DFT results

At the DFT (r2SCAN) level, triclinic Rb2Li2SiO4 (P-1, no. 2) shows a max. phonon frequency of 996 cm^-1, a highest long-wavelength LO phonon frequency ωLO of 996 cm^-1, an average phonon wavenumber of 377 cm^-1, a θD (from mean phonon frequency) of 724 K, a maximum phonon gap width Δω_max of 159 cm^-1 and a zero-point vibrational energy (ZPVE) of 70.2 meV atom⁻¹.